{"compound": "AgHg2AlTe4", "space_group": "I-42m", "system": "Al vacancy, in the growth that favours it most", "method": "r2SCAN+rVV10 with HSE06 band edges", "formation energy at the VBM for charge state +1 [eV]": 1.47, "formation energy at the VBM for charge state 0 [eV]": 1.66, "formation energy at the VBM for charge state -1 [eV]": 1.89, "formation energy at the VBM for charge state -2 [eV]": 2.28, "formation energy at the VBM for charge state -3 [eV]": 3.09}
{"compound": "As3InPd3", "space_group": "Cmc2_1, #36", "method": "r2SCAN+rVV10", "volume per atom [Å^3/atom]": 18}
{"compound": "N2O6Zn", "space_group": "R-3, #148", "method": "r²SCAN", "remark": "without LO-TO splitting", "highest Γ-point phonon frequency [cm⁻¹]": 1473}
{"compound": "Zr2NbZn", "space_group": "P4/mmm", "method": "r²SCAN", "remark": "metallic, and in good metals electrons carry most of the heat", "B/G": 3.50, "longitudinal speed of sound [km/s]": 4.57, "sound velocity v_T (shear mode) [km/s]": 2.08, "mean acoustic wave velocity [km/s]": 2.35, "Debye temperature [K]": 260, "κ_ph,min [W/mK]": 0.67}
{"compound": "InPdPt2Sn2Y3", "space_group": "Amm2, #38", "method": "r²SCAN", "unscreened plasma energy of the conduction electrons [eV]": 3.66, "lowest principal unscreened plasma frequency [eV]": 2.51, "lowest plasmon energy [eV]": 13.87, "percentage of solar radiation absorbed by an opaque slab [%]": 47, "fraction of daylight transmitted by a 10-nm-thick film [%]": 25, "spectral width of the hyperbolic regime [eV]": 0.08}
{"compound": "α-quartz O2Si", "system": "defect pair of the O self-interstitial and the O self-interstitial (O_i–O_i)", "method": "PBE0", "binding energy E_b (positive = bound) for O_i[0] + O_i[+1] → (O_i-O_i)[+1] [eV]": 1.67, "binding energy E_b (positive = bound) for O_i[0] + O_i[0] → (O_i-O_i)[0] [eV]": 1.99, "binding energy E_b (positive = bound) for O_i[-1] + O_i[0] → (O_i-O_i)[-1] [eV]": 1.88, "binding energy E_b (positive = bound) for O_i[-1] + O_i[-1] → (O_i-O_i)[-2] [eV]": 0.78}
{"compound": "AsNa3S3", "space_group": "P2_13, #198", "system": "substitutional F on the S site (F_S), at the chemical potential limit most favorable to the defect", "method": "r2SCAN with HSE06 band edges", "formation energy at the VBM for charge state +1 [eV]": -0.05, "formation energy at the VBM for charge state 0 [eV]": 1.34, "formation energy at the VBM for charge state -1 [eV]": 3.64}
{"compound": "C2SiZr4", "space_group": "P2_1/m, #11", "system": "neutral Si-on-C antisite defect (Si_C), 28-atom supercell, referenced to the pure elements", "method": "r²SCAN", "energy of formation [eV]": 2.0}